Calculated properties

Formula, Space group, Theory, Result
thiourea (CH4N2S), Pnma, rVV10, cell volume V (32 atoms) 337.5 Å³
K5CuSb2, R-3m, r²SCAN+rVV10, "conventional cell volume (hexagonal axes, Z = 3) 837.8 Å³"
ErPd2Ge, Pnma, DFT-r2SCAN, unit cell volume 285.4 Å³; number of atoms in the cell 16; volume per atom 17.84 Å³
Li6Sn5Al, P3m1, DFT-PBE, volume of the conventional unit cell (12 atoms) 245.7 Å³
MnCu14Sn, P4/mmm, MACE-MPA-0 (machine-learned potential), unit cell volume 204.8 Å³; number of formula units Z 1
NaSc2Ti2VN6, P-3m1, DFT-PBEsol, conventional cell volume 123.0 Å³; number of atoms in the cell 12
ZnY3N, Pmmm, r²SCAN+SOC, unit cell volume 108.4 Å³; number of atoms in the cell 5
Ta6Te3S, Amm2, rVV10, volume of the unit cell 448.6 Å³; number of formula units Z 2; volume per atom 22.43 Å³
GaSi2P, I-42d, DFT-r2SCAN, unit cell volume 319.8 Å³; number of atoms in the cell 16; volume per atom 19.99 Å³
AlPO4, I-4, DFT-r2SCAN, volume of the unit cell 184.1 Å³; number of atoms in the cell 12
BeCdSnPbP4, I-4, DFT-r2SCAN, cell volume V (Z = 2) 370.4 Å³; volume per atom 23.15 Å³
Mn2NbGa, P4/mmm, DFT-r2SCAN, volume of the unit cell 59.32 Å³; number of atoms in the cell 4